Simulation summary

SevenNet-l3i5 (machine-learned potential) predicts that InAu3Sn in #59 has a conventional cell volume of 220.0 Å³ and a number of formula units Z of 2. r2SCAN+rVV10 gives PrScCl6 in #174 a conventional cell volume of 191.1 Å³, a number of atoms in the cell of 8 and a volume per atom of 23.89 Å³. PET-OMat-S (machine-learned potential) gives VFe6Ni7 in P4/mmm a volume of the conventional unit cell (14 atoms) of 158.0 Å³. mBEEF predicts that TaTiRh4Al6 in #139 has a unit-cell volume (24 atoms) of 335.9 Å³. r²SCAN predicts that W8Pt in I4/mmm has a unit-cell volume of 286.5 Å³ and a number of formula units Z of 2. HSE06 gives NiAs-type IrSn a unit-cell volume (Z = 2) of 77.06 Å³. r²SCAN gives KIn4 in #139 a volume of the unit cell (10 atoms) of 299.9 Å³. PET-OMat-S (machine-learned potential) gives Ti8C2N3 in #12 a volume of the unit cell of 311.7 Å³ and a number of atoms in the cell of 26. PET-MAD-S 1.6 (machine-learned potential) predicts that Ga2S2Te in #109 has a cell volume (20 atoms) of 517.4 Å³ and a volume per atom of 25.87 Å³. r2SCAN+rVV10 gives Tl3InCl4 in #166 a conventional cell volume (hexagonal axes) of 652.6 Å³ and a number of formula units Z of 3. r²SCAN predicts that TaW3Si8 in P4/mmm has a unit-cell volume of 163.9 Å³ and a number of formula units Z of 1. r²SCAN predicts that HgZnSi2O6 in #156 has a unit-cell volume of 104.9 Å³, a number of formula units Z of 1 and a volume per atom of 10.49 Å³. SevenNet-l3i5 (machine-learned potential) gives CaInSbSe in #160 a conventional cell volume (hexagonal axes) of 433.7 Å³ and a number of atoms in the cell of 12. HSE06+D3 predicts that CdInPS in #160 has a unit-cell volume (hexagonal axes, Z = 3) of 295.8 Å³. LDA predicts that ordered Mg1.5Zn0.5AgF5 in #8 has a unit cell volume (32 atoms) of 384.8 Å³. r2SCAN+rVV10 gives Pb6Bi2Po2S7 in R-3m a unit cell volume (hexagonal axes, Z = 3) of 1437 Å³. HISS predicts that VFe2Zn3 in #123 (remark: doubtful: the cell isn't fully relaxed) has a volume of the unit cell of 84.59 Å³ and a number of formula units Z of 1. r²SCAN predicts that HgGa2SeTe3 in #1 has a unit cell volume of 217.8 Å³ and a number of formula units Z of 1. rev-vdW-DF2 predicts that 1T-ZrTe2 in P-3m1 has a unit cell volume (Z = 1) of 89.46 Å³ and a volume per atom of 29.82 Å³. AM05 gives Mo3Cu in #65 a unit cell volume of 115.7 Å³ and a number of formula units Z of 2. LDA predicts that InBNP in P3m1 has a cell volume of 62.82 Å³ and a number of formula units Z of 1. GFN1-xTB (tight binding) predicts that Al2GaAs3 in #119 has a unit cell volume (12 atoms) of 269.3 Å³. HSE06 gives In2Al5N4As3 in #160 a unit cell volume (hexagonal axes) of 672.9 Å³ and a number of formula units Z of 3. r²SCAN gives Mn2FeP2 in P-4m2 a unit-cell volume (5 atoms) of 65.40 Å³ and a volume per atom of 13.08 Å³. MACE-MPA-0 (machine-learned potential) predicts that Na2CdSnS4 in #82 has a conventional cell volume (16 atoms) of 442.7 Å³. PBEsol predicts that Y6Cu6Te2Se in #189 has a unit cell volume of 327.5 Å³ and a number of formula units Z of 1. SCAN predicts that InI in P63/mmc has a cell volume of 211.9 Å³ and a number of formula units Z of 2. r²SCAN predicts that KBe2P3O10 in #15 has a unit cell volume of 816.0 Å³, a number of formula units Z of 4 and a volume per atom of 12.75 Å³. LDA gives Y2GaAlN4 in P2/m a unit cell volume of 90.34 Å³ and a number of formula units Z of 1. r²SCAN gives Pb3(B3O7)(NO3) in Pnma a volume of the unit cell (Z = 4) of 927.5 Å³. r²SCAN gives BaCu2Si2N in #139 a unit cell volume (Z = 2) of 198.4 Å³ and a volume per atom of 16.53 Å³. PBEsol predicts that GaBNP in #26 has a unit cell volume of 93.64 Å³ and a number of atoms in the cell of 8.